{"formula": "CuAg2PSe4", "sg": "I-4", "xc": "r²SCAN + spin-orbit coupling", "spin-orbit splitting energy Δ_0 of the valence band [eV]": 0.14, "spin splitting of the valence band [meV]": 32, "valence-band spin-splitting strength α_v [eV Å]": 0.32, "SOC-induced conduction-band spin splitting [meV]": 0.00}
{"formula": "SrCa2AsN", "sg": "P4/mmm", "xc": "r²SCAN + spin-orbit coupling", "spin-orbit splitting energy Δ_0 of the valence band [eV]": 0.13, "spin splitting of the valence band [meV]": 0.00, "valence-band spin-splitting strength α_v [eV Å]": 0.00, "SOC-induced conduction-band spin splitting [meV]": 0.00, "conduction-band spin-splitting coefficient α [eV Å]": 0.00}
{"formula": "AgInSe2", "sg": "Pna21", "xc": "r²SCAN + spin-orbit coupling", "spin-orbit splitting energy Δ_0 of the valence band [eV]": 0.20, "spin splitting of the valence band [meV]": 0.00, "valence-band spin-splitting strength α_v [eV Å]": 0.16, "SOC-induced conduction-band spin splitting [meV]": 0.00, "conduction-band spin-splitting coefficient α [eV Å]": 0.10}
{"formula": "ScLaO3", "sg": "I4/mcm", "xc": "r²SCAN + spin-orbit coupling", "spin-orbit splitting energy Δ_0 of the valence band [eV]": 0.061, "spin splitting of the valence band [meV]": 0.00, "valence-band spin-splitting strength α_v [eV Å]": 0.00, "SOC-induced conduction-band spin splitting [meV]": 0.00, "conduction-band spin-splitting coefficient α [eV Å]": 0.00}
{"formula": "rock-salt BaO", "xc": "r²SCAN + spin-orbit coupling", "spin-orbit splitting energy Δ_0 of the valence band [eV]": 0.24, "spin splitting of the valence band [meV]": 0.00, "valence-band spin-splitting strength α_v [eV Å]": 0.00, "SOC-induced conduction-band spin splitting [meV]": 0.00, "conduction-band spin-splitting coefficient α [eV Å]": 0.00}